{"formula": "PuCuFrS3", "sg": "No. 63", "xc": "r²SCAN+rVV10", "electron density of states mass [m_e]": 6.3, "effective density of conduction states at 300 K [per cm³]": 3.9e+20, "distance to the next conduction band of its spin [eV]": 0.00, "distance to the conduction bottom of the other spin [eV]": 1.32, "hole mass [m_e]": 2.4, "hole density of states mass [m_e]": 2.5}
{"formula": "PdO2", "sg": "No. 164", "xc": "r²SCAN+rVV10", "electron density of states mass [m_e]": 2.7, "effective density of conduction states at 300 K [per cm³]": 1.1e+20, "distance to the next conduction band [eV]": 1.13, "hole mass [m_e]": 3.3, "hole density of states mass [m_e]": 10, "effective density of valence states at 300 K [per cm³]": 7.9e+20}